First-principles data

Compound & Space group & Case & Method & Remark & Result \\
\hline
NaWN$_2$ & P6$_3$/mmc, #194 & - & r2SCAN & - & net spin moment 0.0 μB/atom \\
ZrPtBe$_2$ & Fm$\bar{3}$m, #225 & - & r2SCAN & - & K$_0$ 172 GPa \\
WMoO$_3$ & R3c, #161 & - & r2SCAN+U & - & density 9.08 g cm⁻³; decomposition energy (negative if stable) 169 meV per atom \\
GaAl$_2$P$_3$ & Imm2, #44 & constrained to the GaAl$_2$As$_3$ lattice & PBEsol & - & static dielectric constant ε$_0$ 13 \\
BeCdSSe & P3m1, #156 & -0.75% biaxial strain parallel to (0001) & MACE-MPA-0 (machine-learned potential) & - & cell volume per atom 21 Å^3/atom \\
BaHgTiSe$_4$ & Ama2, #40 & - & HSE06 & - & theoretical bandgap 2.8 eV \\
cubic ReO$_3$ & - & uniaxial [110] strain of -2.25% & PBE & doubtful & near-Fermi-level density of states (DOS, window half-width ≈ 0.2 eV) 0.217 states/eV per atom \\
Rh5Sn3 & P63/mcm & - & PBE & - & theoretical bandgap 0.0 eV \\
ordered Hg$_{0.5}$Zn$_{0.5}$Se & R3m, #160 & - & PBE & - & E$_{form}$ -0.4 eV atom⁻¹ \\
K$_2$Tl$_4$(CO$_3$)$_3$ & Cm, #8 & - & r2SCAN & - & ion-clamped dielectric constant (r²SCAN) 3.27 \\
ZrTaSi$_2$ & P4/mmm, #123 & - & PBEsol & - & direction-averaged ρλ 13.22 10⁻¹⁶ Ω m²; basal-plane resistivity scaling figure of merit (ρ$_{0λ}$) 12.96 10⁻¹⁶ Ω m²; c-axis resistivity scaling figure of merit (ρ$_{0λ}$) 13.75 10⁻¹⁶ Ω m²; ν$_H$ 0.319; polycrystalline P-wave velocity 5.377 km s⁻¹; polycrystalline transverse sound velocity 2.771 km s⁻¹ \\
GaAlTeO6 & P312 & - & PBE & - & electron effective mass in the lightest direction 0.252 m_0; electron effective mass in the heaviest direction 0.252 m_0; m*$_{DOS}$,e 0.245 m_0; CB to CB+1 separation ΔE at the CBM k-point 4.76 eV; effective hole mass m$_h$* along the direction of smallest mass 1.30 m_0; hole effective mass in the heaviest direction 13.69 m_0 \\
Ba point defect in the GaN host & - & - & VASP (PBE+U) & - & energy of the defect level above the VB edge 1.216 eV; temperature of the DLTS peak maximum 579 K; photoluminescence energy 1.60 eV; radiative capture coefficient for electrons 0.0803 10⁻¹³ cm³/s \\
Mn$_4$CrS$_5$ & I$\bar{4}$, #82 & - & r2SCAN+rVV10 & - & cell volume per atom 21 Å^3/atom \\
V$_2$Si$_2$O$_9$ & C2/c, #15 & - & r2SCAN & - & cell volume per atom 12 Å^3/atom \\
B19 MoIr & - & - & vdW-DF & - & E$_{form}$ -0.3 eV atom⁻¹ \\